Simulation summary

crystal  symmetry  method  result
V6Mo3ZnW2  No. 71  PBEsol  cell volume (24 atoms) 335.2 Å³; volume per atom 13.97 Å³
BaZn2O3  Cmc21  r²SCAN  cell volume (24 atoms) 360.2 Å³; volume per atom 15.01 Å³
BaMg6Ga2  No. 123  r²SCAN  cell volume (Z = 1) 219.4 Å³; volume per atom 24.38 Å³
Y3Rh4Ga2  No. 12  r²SCAN  cell volume (Z = 2) 348.8 Å³; volume per atom 19.38 Å³
Na2CaZnAs2  No. 26  r²SCAN  cell volume 262.9 Å³; number of formula units Z 2
RhIrCu6  P4/mmm  PET-OMat-S (machine-learned potential)  cell volume 100.3 Å³; number of atoms in the cell 8
VNi2Ru  No. 123  r²SCAN  cell volume (Z = 1) 47.08 Å³; volume per atom 11.77 Å³
Ru3Co6Cu5  No. 156  PBEsol  cell volume (Z = 1) 161.1 Å³